| crystal | symmetry | theory | result |
|---|---|---|---|
| Ir3 Os2 Ta3 Zr2 | Immm, No. 71 | GGA-PBE | volume of the unit cell (Z = 2) 348.8 Å³ |
| Mo1 Si8 W3 | C222, No. 21 | r²SCAN | volume of the unit cell 320.2 Å³; number of atoms in the cell 24 |
| HfVB2 | Pmc21 | PET-MAD-S 1.6 (machine-learned potential) | volume of the unit cell (Z = 2) 88.17 Å³ |
| As1 In3 P2 | Imm2, No. 44 | GFN1-xTB (tight binding) | volume of the unit cell 324.2 Å³; number of atoms in the cell 12 |
| Co1 Fe1 Pd2 | Fm3̄m, No. 225 | MACE-MPA-0 (machine-learned potential) | volume of the unit cell 225.9 Å³; number of atoms in the cell 16 |
| Au1 Sb1 Sn2 | P3̄m1, No. 164 | vdW-DF-cx | volume of the unit cell 107.2 Å³; number of formula units Z 1 |
| orthorhombic tridymite (SiO2) | C2221 | r²SCAN | volume of the unit cell 357.8 Å³; number of atoms in the cell 24 |
| Ge2 O9 Sr2 Te1 | I222, No. 23 | GGA-PBEsol | volume of the unit cell (56 atoms) 752.6 Å³ |
| Cu2 Hg1 Nd2 | Cmmm, No. 65 | r²SCAN | volume of the unit cell (10 atoms) 226.1 Å³ |
| Re1 Te4 W1 | P6̄m2, No. 187 | rev-vdW-DF2 | volume of the unit cell 153.7 Å³; number of formula units Z 1 |
| Pb2 Se3 Tl1 | Immm, No. 71 | r2SCAN+rVV10 | volume of the unit cell 340.1 Å³; number of atoms in the cell 12 |
| As1 Ir1 Mg1 | Pnma, No. 62 | r2SCAN+rVV10 | volume of the unit cell (12 atoms) 195.0 Å³; volume per atom 16.25 Å³ |
| Cl1 F6 K1 | R3̄m, No. 166 | HSE | volume of the unit cell (hexagonal axes) 379.1 Å³; number of atoms in the cell 24 |
| LuNdO2 | R-3m | GGA-PBEsol | volume of the unit cell (hexagonal axes, Z = 3) 165.9 Å³ |
| Ir5 P1 Sc1 | P4/mmm, No. 123 | r²SCAN | volume of the unit cell 103.5 Å³; number of formula units Z 1 |
| Al1 As2 Ga3 Sb2 | Pmm2, No. 25 | r²SCAN | volume of the unit cell 206.5 Å³; number of formula units Z 1 |
| Ca3 Ga2 Ge2 | Immm, No. 71 | r²SCAN | volume of the unit cell (14 atoms) 335.7 Å³ |
| Ga2 Pd4 Sc1 Zn1 | P4/mmm, No. 123 | OFR2 | volume of the unit cell (Z = 1) 118.7 Å³ |
| Cd2 S1 Se1 | P4/mmm, No. 123 | PET-MAD-S 1.6 (machine-learned potential) | volume of the unit cell 86.28 Å³; number of formula units Z 1 |
| cesium hydride | Pm3̄m, No. 221 | PET-OMAD-S (machine-learned potential) | volume of the unit cell 51.96 Å³; number of formula units Z 1 |
| At1 Ba4 Cl3 H4 | I4mm, No. 107 | optB88-vdW | volume of the unit cell (24 atoms) 611.2 Å³ |
| Al2 As1 Sb1 | P3m1, No. 156 | GGA-PBEsol | volume of the unit cell 104.1 Å³; number of formula units Z 1 |
| lanthanum ditelluride | P4/nmm, No. 129 | r2SCAN+rVV10 | volume of the unit cell (Z = 2) 190.9 Å³ |
| nickelboussingaultite ((NH₄)₂Ni(SO₄)₂·6H₂O) | - | r2SCAN+U+rVV10 | volume of the unit cell 651.3 Å³; number of formula units Z 2 |